r2SCAN+D4 predicts that AlOF (P3m1) has a conventional cell volume of 32.07 Å³ and a number of formula units Z of 1.
HSE06+D3(BJ) gives In2BiSbSe4Te2 (Cm) a conventional cell volume (20 atoms) of 538.5 Å³.
MACE-MPA-0 (machine-learned potential) predicts that IrRh4Al5 (P4/m) has a conventional cell volume (10 atoms) of 135.4 Å³.
vdW-DF3-opt2 predicts that rock salt LaTe (Fm-3m) has a conventional cell volume (Z = 4) of 266.4 Å³.
HISS predicts that Nb10Pb7 (P-31m) has a conventional cell volume (17 atoms) of 350.3 Å³.
GGA-PBEsol gives CaGa2Sn (Pnma) a conventional cell volume of 367.0 Å³ and a number of atoms in the cell of 16.
r²SCAN predicts that Pd2MnGa (Fm-3m) has a conventional cell volume of 234.4 Å³ and a number of formula units Z of 4.
SevenNet-0 (machine-learned potential) gives CePbCuO4 (I4mm) a conventional cell volume (14 atoms) of 216.5 Å³ and a volume per atom of 15.46 Å³.